Simulation summary

compound & space group & system & functional & remark & result & measured \\
\hline
Mg$_{6}$In$_{2}$Ga & C2/m & - & r2SCAN & - & In 5s PDOS per atom integrated over occupied states 1.7; barycentre of the filled part of the In 5s band referenced to the Fermi energy -5.53 eV; In 5p PDOS per atom integrated over occupied states 3.2; barycentre of the filled part of the In 5p band referenced to the Fermi energy -2.72 eV; Ga 4s PDOS per atom integrated over occupied states 1.7; barycentre of the filled part of the Ga 4s band referenced to the Fermi energy -5.87 eV & - \\
Sr$_{8}$AgZn$_{2}$ & Cm & - & r2SCAN & - & calculated band gap 0.0 eV & - \\
lithium hexafluoroiridate(IV) & P$\bar{3}$1m & - & r2SCAN & - & shear modulus μ 37 GPa; Young's modulus 95 GPa & - \\
UTcNi$_{2}$ & P4/mmm & - & r2SCAN & - & V$_{zz}$ at the Tc nucleus -13.6 ×10²¹ V/m²; asymmetry parameter η of the Tc EFG tensor 0.00; magnitude of C$_{Q}$(Tc) 42.6 MHz; Tc NQR frequency ν$_{NQR}$ (highest line) 7.10 MHz; V$_{zz}$ at the Ni nucleus -4.95 ×10²¹ V/m²; asymmetry parameter η of the Ni EFG tensor 0.24 & - \\
AgZn$_{2}$GaS$_{4}$ & I$\bar{4}$2m & - & HSE06 & - & calculated min. direct gap 2.77 eV & - \\
silicon & - & substitutional Au next to interstitial vanadium & HSE06 & - & total magnetic moment in charge state +2 2 μ_B; total magnetic moment in charge state +1 1 μ_B; total magnetic moment in charge state 0 2 μ_B; total magnetic moment in charge state -1 3 μ_B & - \\
HfTi$_{3}$Si$_{2}$C$_{6}$ & P3m1 & - & WC & - & E$_{form}$ -0.1 eV atom⁻¹ & - \\
cubic Ca(111) deposited on monoclinic ZnV$_{2}$O$_{6}$(201) & - & - & r2SCAN+rVV10 & - & minimum distance across the interface d$_{min}$ 2.11 Å; interface dipole -3.03 eV & - \\
Ac2MgCrO6 & P21/c & - & r2SCAN+U & - & density-of-states mass of conduction electrons 6.2 mₑ; effective DOS N$_{c}$ (T = 300 K) 3.9e+20 cm^-3; separation between the lowest conduction band and the next one of the same spin 0.00 eV; energy distance to the bottom of the conduction band of opposite spin 1.47 eV; effective hole mass 4.3 mₑ; valence-band density-of-states effective mass 7.0 mₑ & - \\
YNi$_{2}$GaSi & P4/nmm & - & r2SCAN & - & V$_{zz}$ at the Y nucleus 3.74 ×10²¹ V/m²; asymmetry parameter η of the Y EFG tensor 0.00; V$_{zz}$ at the Ga nucleus -3.53 ×10²¹ V/m²; asymmetry parameter η of the Ga EFG tensor 0.00; magnitude of C$_{Q}$(Ga) 14.6 MHz; Ga NQR frequency ν$_{NQR}$ (highest line) 7.30 MHz & - \\
Fe4Ni & Fmmm & - & r2SCAN & - & logarithmic volume derivative of the magnetic moment 0.43; incompressibility K 192 GPa & Fe0.8Ni0.2 (alloy, ε (hcp), P63/mmc): bulk modulus 171.8 GPa (high-pressure phase, extrapolated to zero pressure, diamond-anvil XRD) \\
V2O5 & Ama2 & - & G0W0 from r2SCAN & - & calculated smallest direct gap from G0W0 with spin-orbit coupling 2.93 eV; calculated minimum direct gap minus fundamental gap from G0W0 with spin-orbit coupling 0.00 eV & - \\
Li$_{3}$Hf$_{9}$Ni$_{3}$Pd$_{5}$PtAl$_{3}$Sn$_{6}$ & Cm & - & r2SCAN & - & calculated band gap 0.6 eV & - \\
Mg$_{2}$AuAg & P4/mmm & - & PET-OMAD-S (machine-learned potential) & - & elastic tensor component C$_{44}$ 53.96 GPa; VRH Poisson's ratio 0.325; speed of sound (longitudinal, polycrystalline) 3.726 km/s; isotropic aggregate V$_{S}$ 1.896 km/s; Debye characteristic temperature from elastic data 244.1 K & - \\
Ba$_{2}$(BO$_{3}$)Br & P$\bar{3}$m1 & $\mathrm{Se_{Br}}$ center & r2SCAN with HSE06 band edges & further charges may be stable & luminescence band width at 300 K for capture of an electron by the defect with charge 0 0.48 eV & - \\
B2 ErMg(110) deposited on TiSi$_{2}$(021) (Cmcm) & - & - & r2SCAN+rVV10 & - & W$_{sep}$ 2.85 J m⁻²; minimum distance across the interface d$_{min}$ 2.55 Å; work function of the film minus that of the substrate -1.14 eV & - \\
Cs$_{2}$PbF$_{5}$ & Immm & - & r2SCAN & - & V$_{zz}$ at the Cs nucleus 6.78 ×10²¹ V/m²; asymmetry parameter η of the Cs EFG tensor 0.05; magnitude of C$_{Q}$(Cs) 0.563 MHz; Cs NQR frequency ν$_{NQR}$ (highest line) 0.121 MHz; V$_{zz}$ at the Pb nucleus 16.1 ×10²¹ V/m²; asymmetry parameter η of the Pb EFG tensor 0.30 & - \\
Sr$_{2}$Mg$_{4}$AlSn$_{3}$ & P$\bar{4}$m2 & - & r2SCAN & - & free-carrier plasma frequency 3.77 eV; root mean square (RMS) electron velocity on the Fermi surface 7.64 ×10⁵ m/s; λ × ρ$_{0}$ 30.2 ×10⁻¹⁶ Ω m²; minimum unscreened plasma frequency 0.81 eV; max. plasma freq. 4.58 eV; ρλ along the most favorable axis 20.8 ×10⁻¹⁶ Ω m² & - \\
Ti$_{2}$Ru$_{2}$Si & P3m1 & - & r2SCAN & - & E$_{form}$ -0.8 eV atom⁻¹ & - \\
glassy Ge$_{10}$S$_{14}$Se$_{76}$ & - & - & r2SCAN+rVV10 & a learned potential made the glass & average Born effective charge of Ge 2.43 e; average Born effective charge of S -0.81 e; average Born effective charge of Se -0.17 e & - \\
MgTe$_{2}$O$_{5}$ & Pbcn & $\mathrm{C_{O}}$ center, 4c (0, 0.44, 0.25) & HSE06 & further charges may be stable & (+4/+2) level relative to the valence band maximum 0.45 eV; (+4/+2) level's depth below the conduction band minimum 2.91 eV; (+2/−2) level relative to the valence band maximum 1.30 eV; (+2/−2) level's depth below the conduction band minimum 2.07 eV & - \\
KScTe$_{2}$ & R$\bar{3}$m & - & PET-OMat-S (machine-learned potential) & - & K$_{0}$ 30 GPa & - \\
BaCoIrAs$_{2}$ & I$\bar{4}$m2 & - & r2SCAN & - & E$_{form}$ -0.7 eV atom⁻¹ & - \\
MgCaO2 & R-3m & - & HSE06 & - & calculated band gap 6.0 eV & - \\
Ir$_{3}$PtCu$_{2}$B$_{3}$ & Amm2 & - & r2SCAN & - & calculated energy gap including spin-orbit interaction 0.00 eV & - \\
AsPSe3 & P21/c & (102) surface & r2SCAN+D4 & - & surface ionization potential (IP) 5.5 eV & - \\
LuTaSe4 & P2/c & -1% uniaxial strain along [010] & DD-RSH-CAM & - & calculated band gap 1.1 eV & - \\
C$_{14}$H$_{10}$N$_{2}$O$_{4}$PtS$_{4}$ & P$\bar{1}$ & - & HSE06 & - & calculated band gap 1.7 eV & - \\
In2Al2AsSb3 & Pmm2 & - & vdW-DF2 & - & lowest optical phonon frequency at Γ (imaginary shown as negative) 40.66 cm⁻¹ & - \\
MgCdZn$_{2}$O$_{4}$ & Pmm2 & - & vdW-DF2 & - & lowest optical phonon frequency at Γ (imaginary shown as negative) 61.36 cm⁻¹ & - \\
Cu$_{2}$NbO$_{3}$ & Pc & - & r2SCAN & - & E$_{form}$ -1.8 eV atom⁻¹ & - \\
FeGaO3 & Cm & - & r2SCAN+U & - & shear modulus μ 68 GPa; Young's modulus 181 GPa & - \\